Crystal & Symmetry & Theory & Surface energy per unit area [J/m²] \\
\hline
(0 2 1)-oriented BiZn$_8$In$_7$Al$_8$O$_{32}$ surface & C2/m & DFT (r2SCAN) & 1.10 \\